Calculated properties

crystal	space group	case	theory	result
MoNiRh2	Pmmn	-	r2SCAN	unscreened plasma energy of the conduction electrons 3.72 eV; lowest bare plasma energy over all polarisations 2.98 eV; lowest plasmon energy 9.81 eV; solar-weighted absorptance of an optically thick sample 33 %; daylight transmission at 10 nm thickness 7 %; width of the photon-energy range with hyperbolic dispersion 0.00 eV
Ti$_{2}$PdCuGa$_{2}$	No. 187	-	r2SCAN	N_3d(E$_{F}$) of Ti in states/(eV·Ti atom) 0.77; N_4d(E$_{F}$) of Pd in states/(eV·Pd atom) 0.16; N_3d(E$_{F}$) of Cu in states/(eV·Cu atom) 0.13; N_4s(E$_{F}$) of Ga in states/(eV·Ga atom) 0.011; N_4p(E$_{F}$) of Ga in states/(eV·Ga atom) 0.24
Ca$_{3}$Pd$_{2}$Si$_{4}$	No. 12	-	r2SCAN	unscreened plasma frequency 3.62 eV; Fermi velocity v$_{F}$ (rms) 4.62 ×10⁵ m/s; figure of merit ρ$_{0λ}$ 19.3 ×10⁻¹⁶ Ω m²; lowest Drude plasma frequency 1.80 eV; plasma frequency along the direction where it is highest 4.95 eV; resistivity × MFP along the best axis 10.9 ×10⁻¹⁶ Ω m²
La$_{6}$N$_{2}$Se$_{3}$S	No. 12	-	r2SCAN	(ρλ)_max (worst transport axis) 43.5 ×10⁻¹⁶ Ω m²
Pd$_{3}$Zn$_{2}$Al	No. 164	-	r2SCAN	N_4d(E$_{F}$) of Pd in states/(eV·Pd atom) 0.26; N_3d(E$_{F}$) of Zn in states/(eV·Zn atom) 0.009; N_3p(E$_{F}$) of Al in states/(eV·Al atom) 0.54
Ca$_{2}$CmNbO$_{6}$	No. 7	-	r2SCAN	m$_{e}$* (DOS) 2.7 m_0; conduction-band effective DOS at 300 K 1.1e+20 cm^-3; energy difference from the first conduction band to the next with the same spin 0.00 eV; hole mass 24 m_0; hole DOS mass m$_{dh}$ 14 m_0; valence band effective density of states N$_{v}$ at 300 K 1.3e+21 cm^-3
Pd3CuZn6	P21/m	-	r2SCAN	enthalpy of formation -0.4 eV per atom
Ba$_{3}$GeAlSn$_{2}$	No. 44	-4.5% uniaxial deformation along [100]	WC	electronic density of states near the Fermi level (within about 0.2 eV) 0.548 states/eV per atom
Ba$_{5}$Ga$_{2}$Sb	No. 140	-	r2SCAN	Ga local moment 0.07 Bohr magnetons
TlInF$_{6}$	No. 163	-	r2SCAN	effective mass of conduction electrons within the a–b plane 0.52 m_0; m$_{e}$* along c 0.47 m_0
LaGa2Al3	C2/m	-	r2SCAN	imaginary dielectric function ε$_{2}$ (interband only) at 0.5 eV 82; imaginary dielectric function ε$_{2}$ (interband only) at 0.75 eV 70; imaginary dielectric function ε$_{2}$ (interband only) at 1 eV 53; imaginary dielectric function ε$_{2}$ (interband only) at 1.25 eV 46; imaginary dielectric function ε$_{2}$ (interband only) at 1.5 eV 38; imaginary dielectric function ε$_{2}$ (interband only) at 2 eV 28
rock-salt AmP	-	neutral antisite P on the Am sublattice, 32-atom supercell	PBEsol	electronic density of states near the Fermi level (within about 0.4 eV) 1.842 states/eV per atom; spin polarisation of the electronic states near the Fermi level 96.23 %; net spin magnetic moment per cell 89.95 Bohr magnetons; highest spin magnetic moment among all atomic sites 5.774 Bohr magnetons
(NH$_{4}$)$_{3}$KCu$_{2}$Cl$_{8}$·4H$_{2}$O	No. 81	-	r2SCAN+U+rVV10	atomic volume 12 Å3/atom
Ni4SnAs3	Imm2	-	r2SCAN	density of states at the Fermi level with spin-orbit coupling 0.41 per eV per atom
RhIn$_{3}$	No. 136	for T = 300 K	r2SCAN	median MFP of heat-carrying phonons 3.0 nm; median group velocity of heat-carrying phonons 1.4 km s⁻¹; median lifetime of heat-carrying phonons 3.3 ps
CoNb$_{2}$N$_{3}$	No. 189	double counting: following, bands: pbesol, kelvin: 600	PBEsol+DMFT at 600 K	share of the density of states projected onto magnetic ions at the poorer gap edge in dynamical mean-field theory (0 if there is no gap or a wide band sets it) 0.00 %